DFT results

crystal & space group & case & theory & remark & result & lab value \\
\hline
monoclinic yttrium scandium iridium sulfide (Y$_2$ScIrS$_6$) & P2$_1$/c, #14 & - & r2SCAN & - & density ρ 5.07 g/cm^3; energy above the lowest-energy combination of other phases 72 meV atom⁻¹; atomisation energy per atom 5.52 eV atom⁻¹ & - \\
rhombohedral InSbTe$_3$ & R3m, #160 & - & r2SCAN + SOC & The undoped crystal's own electrons and holes change the coefficient by 10 μV/K or more up to 10¹⁹ per cm³ at 300 K, up to 10²⁰ at 600 K and up to 10²⁰ at 900 K, and the second set's often at heavier doping and lower temperature too. Those values, of which some even have their sign reversed, hang on the overlap, and on giving electrons and holes the same relaxation time. r2SCAN can close a real gap. HSE06 gives these bands a gap of 0.12 eV & undoped Seebeck coefficient at room temperature -74 μV K⁻¹; undoped Seebeck coefficient at 600 K -84 μV K⁻¹; undoped Seebeck coefficient at 900 K -70 μV K⁻¹ & - \\
hexagonal ordered Si$_{0.5}$Sn$_{0.5}$ & P6$_3$mc, #186 & (11-20) face, H-passivated thin film, t = 6.3 Å & HSE06 & - & calculated direct gap E$_g$,dir 2.989 eV & - \\
Sr2NiIr3Ge4 & P-4m2 & - & r2SCAN & - & K$_0$ 125 GPa & - \\
tetragonal Zr-Au compound ZrAu$_2$ & I4/mmm, #139 & - & r2SCAN & - & molecular-field ordering temperature 129 K; spin-wave bandwidth 311 meV & - \\
tetragonal Ti-Rh-Ga compound TiRh$_2$Ga & I4/mmm, #139 & - & PET-OMat-S (machine-learned potential) & - & polycrystalline shear modulus in the Voigt-Reuss-Hill approximation 81.65 GPa; Hill-averaged Young's modulus 214.8 GPa; c$_{11}$ 276.2 GPa; c$_{12}$ 148.2 GPa; c$_{13}$ 159.0 GPa; c$_{33}$ 260.7 GPa & - \\
monoclinic Zn$_3$(AsO$_4$)$_2$·8H$_2$O & C2/m, #12 & - & r2SCAN+rVV10 and r2SCAN & - & frequency ω of the strongest infrared-active mode 3174 cm-1; IR intensity of the most intense mode 8758 km/mol; sum of IR intensities 36821 km/mol; highest infrared-active longitudinal optical mode frequency 3516 cm-1 & - \\
cubic barium aluminum tantalum oxide (Ba$_2$AlTaO$_6$) & Fm-3m, #225 & - & MACE-MPA-0 (machine-learned potential) & - & formation enthalpy -3.14 eV atom⁻¹ & - \\
cubic potassium strontium nickel hydride (KSrNi$_2$H$_6$) & Fm-3m, #225 & (331) face & r2SCAN & - & surface energy γ 0.66 J/m² & - \\
Ti3MoCN3 & Pmm2 & - & PBEsol & - & wavenumber of the lowest-lying optical phonon at the Brillouin zone centre (negative if imaginary) 127.1 cm-1 & - \\
CsCdAuS2 & Cmme & (111) surface, ending in half a plane of Cs over half a plane of Au, half a plane of Cs and Cd, from the bulk band edges & r2SCAN+rVV10 & - & surface ionization energy 4.43 eV & - \\
LiInSi$_2$O$_6$ pyroxene & - & - & mBEEF & doubtful: it includes the strain energy of another functional's geometry & formation enthalpy -2.70 eV atom⁻¹ & - \\
rhombohedral ZnIn$_4$As$_4$S & R3m, #160 & - & PBEsol & - & c$_{44}$ 23.00 GPa; ν$_H$ 0.303; longitudinal sound speed in the polycrystalline material 4.125 km/s; transverse sound velocity v$_t$ of the polycrystalline aggregate 2.193 km/s; Debye temperature from elastic constants 244.5 K & - \\
orthorhombic barium zinc oxide (BaZn$_2$O$_3$) & Immm, #71 & - & DD-r2SCANH & - & calculated direct gap E$_g$,dir 4.615 eV & - \\
orthorhombic strontium magnesium hafnium sulfide (Sr$_2$MgHfS$_5$) & Cmc2$_1$, #36 & - & r2SCAN & - & ΔE(VB1–VB2) 0.07 eV & - \\
orthorhombic Ca$_3$Mg$_3$Ge$_2$O$_2$ & Fmm2, #42 & - & PBEsol & - & K$_0$ 66 GPa & - \\
monoclinic strontium lanthanum niobium oxide (Sr$_2$LaNbO$_6$) & C2/m, #12 & - & r2SCAN & - & ΔE(VB1–VB2) 0.05 eV & - \\
Si$_{36.36}$O$_{45.45}$N$_{18.18}$ glass & - & Mo-for-Si substitution (Mo$_{\mathrm{Si}}$) & HSE06 & this method missed its lab check in oxides; a learned potential made the glass; HSE06 spreads holes too much in silica & trap level σ over sites (vertical transition +2 → +1, energies from E$_v$) 0.52 eV; trap level σ over sites (vertical transition +1 → 0, energies from E$_v$) 0.42 eV; trap level σ over sites (vertical transition 0 → +1, energies from E$_v$) 0.49 eV; trap level σ over sites (vertical transition 0 → -1, energies from E$_v$) 0.17 eV; trap level σ over sites (vertical transition -1 → 0, energies from E$_v$) 0.67 eV & - \\
tetragonal Ba-Ag-Au compound Ba$_8$Ag$_5$Au & I-4, #82 & - & r2SCAN & - & shear modulus of elasticity 5.4 GPa; Young's modulus 14.9 GPa; Poisson ratio 0.37; density ρ 5.58 g/cm^3; modulus of hydrostatic compression 19.3 GPa; universal anisotropy index A^U 3.7 & - \\
beta-AgBiSe$_2$ & - & H interstitial (H$_{\mathrm{i}}$) & HSE06 & - & trap level E$_t$ − E$_v$ (1+/0) 0.72 eV; trap depth E$_c$ − E$_t$ (1+/0) 0.00 eV & - \\
rhombohedral magnesium aluminum sulfide (MgAl$_2$S$_4$) & R-3m, #166 & electron transport & r2SCAN + SOC & - & Seebeck coefficient S at T = 900 K and doping concentration 1e+18 cm⁻³ -720 μV K⁻¹; Seebeck coefficient S at T = 900 K and doping concentration 1e+19 cm⁻³ -522 μV K⁻¹; Seebeck coefficient S at T = 900 K and doping concentration 1e+20 cm⁻³ -326 μV K⁻¹; Seebeck coefficient S at T = 900 K and doping concentration 1e+21 cm⁻³ -141 μV K⁻¹ & - \\
CuPtGaO4 & Imma & - & r2SCAN & - & K$_0$ 173 GPa & - \\
HfS2I2 & C2/m & - & r2SCAN+D4 & - & lattice thermal conductivity along the most conductive direction at room temperature (dispersion-corrected r2SCAN) 4.2 W/(m·K) & - \\
film of P-4m2 InGaP$_2$ (100) [zincblende (110)] on P6$_3$/mmc CaIn$_2$P$_2$ (10-10) & - & - & r2SCAN+rVV10 with HSE06 band edges & - & VBO (InGaP$_2$ relative to CaIn$_2$P$_2$) -1.35 eV; CBO (InGaP$_2$ relative to CaIn$_2$P$_2$) -0.71 eV & - \\
perovskite-type YRh3B & Pm-3m & partner: MgO(001) & r2SCAN & - & work of adhesion to MgO(001) (r2SCAN) 1.29 J/m²; W$_{adh}$/(2γ_film) on MgO(001) calculated with r²SCAN 0.29 & - \\
trigonal PbHg$_3$SSe$_3$ & P3m1, #156 & (0001) plane strained biaxially by -1.5% & PBE0 & doubtful & calculated E$_{gap}$ 1.32 eV & - \\
orthorhombic C$_5$H$_3$ClCuN$_2$O$_2$ & Pbcm, #57 & - & HSE06 & - & maximum magnitude of the atomic-sphere moment μ(Cu) 0.75 μ_B & - \\
orthorhombic SnTeSe & Pmn2$_1$, #31 & - & r2SCAN+rVV10 & - & plasma frequency 1.22 eV; root-mean-square Fermi velocity 3.89 ×10⁵ m/s; electrical resistivity times electron MFP 136 ×10⁻¹⁶ Ω m²; smallest principal plasma frequency 1.01 eV; ħω_p (max) 1.55 eV; ρλ along the most favorable axis 82.7 ×10⁻¹⁶ Ω m² & - \\
rhombohedral CrCl$_3$ & - & - & r2SCAN+U+rVV10 & - & Pugh ratio (K/G) 1.67; longitudinal acoustic velocity 3.80 km/s; transverse acoustic velocity 2.19 km/s; average speed of sound 2.44 km/s; T$_D$ 258 K; amorphous limit of the lattice thermal conductivity 0.58 W/(m·K) & CrCl3 (phase not stated): Debye temperature = 100 K (measured at about half the Debye temperature) \\
BaCaAu2Ga2 & P-3m1 & - & r2SCAN & - & formation enthalpy -0.71 eV atom⁻¹ & - \\
ErNi4B & P6/mmm & - & r2SCAN & - & shear modulus of elasticity 86 GPa; Young's modulus 223 GPa & - \\
rhombohedral zinc aluminum telluride (Zn$_3$Al$_2$Te$_6$) & R3, #146 & - & HSE06 & - & calculated smallest direct gap 2.46 eV & - \\